Formula, Space group, System, Functional, Remark, Directionally averaged hole effective mass (harmonic mean) [m_e]
BiSrO₂Cl, #11, -, r²SCAN+D4, -, 1.627
C₁₀H₈N₆, #4, pressure: 1 GPa, r²SCAN+D3(BJ), doubtful: two programs disagree under rVV10, 7.113
BaSiSe₃, #12, -, GLLB-SC, doubtful, 1.201
Mg₂SeCl₂, #164, -, TM, -, 0.522